trigonal NaTlNbCl6 (space group P-31c); r2SCAN+rVV10; energy above hull 54 meV/atom; cohesive energy 3.63 eV/atom; density 3.39 g/cm³; formation energy with spin-orbit coupling -1.595 eV/atom
In$_{9}$Pt$_{4}$La$_{11}$ (space group Cmmm, no. 65); r²SCAN; states at Fermi level with spin-orbit coupling 0.61 per eV per atom
SnTiO$_{4}$ (space group Cmmm, no. 65), hole carriers; r2SCAN+SOC; Seebeck coefficient at 600 K (doping 1e+18 per cm³) 654 μV/K; Seebeck coefficient at 600 K (doping 1e+19 per cm³) 456 μV/K; Seebeck coefficient at 600 K (doping 1e+20 per cm³) 262 μV/K; Seebeck coefficient at 600 K (doping 1e+21 per cm³) 102 μV/K
Sr2MgWN4 (space group Pmmn), electrons; r2SCAN+SOC; Seebeck coefficient at 900 K (doping 1e+18 per cm³) -672 μV/K; Seebeck coefficient at 900 K (doping 1e+19 per cm³) -474 μV/K; Seebeck coefficient at 900 K (doping 1e+20 per cm³) -277 μV/K; Seebeck coefficient at 900 K (doping 1e+21 per cm³) -98 μV/K
AlAu$_{2}$Zr (space group Fm-3m, no. 225); optPBE-vdW (remark: doubtful: it includes the strain energy of another functional's geometry); formation energy -0.6 eV/atom
film of CdO(100) on RuSb$_{2}$(101); r2SCAN+rVV10 with HSE06 band edges; valence offset (film less substrate) -1.42 eV; conduction offset (film less substrate) -1.06 eV
Ca2Ag3Ga (space group R-3m); r2SCAN+rVV10; formation energy -0.3 eV/atom
Y$_{2}$LaSe$_{3}$ (space group Immm, no. 71); r2SCAN+rVV10; width of hyperbolic range 0.00 eV; mean interband ε2 from 800 to 2500 nm 6.1
C$_{6}$H$_{3}$KN$_{2}$O$_{4}$ (space group Cc, no. 9); r2SCAN+rVV10; distance to the next valence band 0.00 eV
SnCdSSe (space group Pmm2, no. 25), under 2 GPa; r2SCAN+rVV10; lattice constant a 3.929 Å; lattice constant b 4.034 Å; lattice constant c 11.55 Å; density 6.205 g/cm³; mean distance to the nearest neighbour 2.682 Å; shortest distance from S to its first shell of neighbours 2.554 Å
Sn$_{3}$AlNi$_{4}$Ca$_{2}$ (space group P-4m2, no. 115); r²SCAN; mean Bader charge (Ca) 1.41 e; mean Bader charge (Ni) -0.86 e; mean Bader charge (Al) 1.23 e; mean Bader charge (Sn) -0.20 e
Sn$_{2}$AlY$_{5}$ (space group I4/mcm, no. 140); r²SCAN; nearest neighbours (Y–Sn) 3.08 Å; nearest neighbours (Y–Al) 3.33 Å
Si-I, substitutional As adjacent to substitutional Zn (AsSi–ZnSi); HSE06 (remark: another spin is within 0.1 eV); net spin moment (charge +1) 2 μB
4H-SiC, Ge-for-Si substitution adjacent to interstitial O (Ge$_\text{Si}$–O$_\text{i}$); HSE06 (remark: at or just beyond a band edge in HSE06); transition level above valence band (+2/+1) -0.07 eV; transition level below conduction band (+2/+1) 3.21 eV
AuNiAgO$_{4}$ (space group Imma, no. 74); r2SCAN+U (remark: may be too low, without LO-TO splitting); highest phonon frequency 581 cm-1
Pu$_{3}$ScTl$_{4}$S$_{8}$ (space group R-3m, no. 166); r2SCAN+rVV10; energy above hull 7 meV/atom; cohesive energy 4.62 eV/atom; density 7.43 g/cm³; formation energy with spin-orbit coupling -1.483 eV/atom